First-principles data

r2SCAN+D4 predicts that monoclinic IrTeCl [C2/m, #12] has a volume of the unit cell of 286.9 Å³, a number of formula units Z of 4 and a volume per atom of 23.91 Å³. r2SCAN+rVV10 predicts that Zr2Se [Pnnm] has a volume of the unit cell of 722.9 Å³, a number of atoms in the cell of 36 and a volume per atom of 20.08 Å³. r2SCAN meta-GGA gives orthorhombic Rh5PdZn6 [Cmmm, #65] a volume of the unit cell (Z = 2) of 321.1 Å³. BEEF-vdW predicts that rhombohedral Ba2AuS2Br [R-3m, #166] has a volume of the unit cell (hexagonal axes) of 712.5 Å³ and a number of formula units Z of 3. r2SCAN+SOC predicts that monoclinic zirconium oxide [C2/m, #12] has a volume of the unit cell (18 atoms) of 268.2 Å³. optB88-vdW predicts that monoclinic Ba3SrAu2O4Br2 [Cm, #8] has a volume of the unit cell of 634.8 Å³ and a number of formula units Z of 2. PET-OMAD-S (machine-learned potential) gives monoclinic PtCu4Ag [C2/m, #12] a volume of the unit cell of 154.5 Å³ and a number of atoms in the cell of 12. r2SCAN meta-GGA gives rhombohedral Ir3S8 [R-3, #148] a volume of the unit cell (hexagonal axes) of 551.4 Å³, a number of formula units Z of 3 and a volume per atom of 16.71 Å³. r2SCAN meta-GGA gives Bi2Ti2O7 [Fd-3m] a volume of the unit cell of 1100 Å³, a number of atoms in the cell of 88 and a volume per atom of 12.50 Å³. r2SCAN meta-GGA gives tetragonal Mg5SiSb2 [I-4m2, #119] a volume of the unit cell of 419.5 Å³ and a number of formula units Z of 2. WC predicts that monoclinic HgZn3S4 [Cm, #8] has a volume of the unit cell of 328.6 Å³, a number of formula units Z of 2 and a volume per atom of 20.54 Å³. r2SCAN meta-GGA gives rhombohedral Hg4SnS5 [R-3m, #166] a volume of the unit cell (hexagonal axes) of 650.4 Å³ and a number of atoms in the cell of 30. r2SCAN meta-GGA predicts that monoclinic Hf5MoN6 [C2/m, #12] has a volume of the unit cell (Z = 2) of 273.1 Å³. r2SCAN meta-GGA gives trigonal silver aluminum oxide [P31m, #157] a volume of the unit cell of 239.5 Å³ and a number of formula units Z of 4. SevenNet-l3i5 (machine-learned potential) predicts that hexagonal LaAuAs [P63/mmc, #194] (remark: doubtful: it relaxed to a cell whose proportions differ from the given one's by over 8%) has a volume of the unit cell of 143.9 Å³ and a number of atoms in the cell of 6. DFT (PBE) predicts that chalcopyrite-type silver iron disulfide has a volume of the unit cell (Z = 4) of 330.7 Å³.